compound	symmetry	functional	PDOS(E$_{F}$) of platinum 5d orbitals per eV per atom of Pt	PDOS(E$_{F}$) of aluminum 3p orbitals per eV per atom of Al
Al3 Pt7	C2/m	r²SCAN	0.38	0.16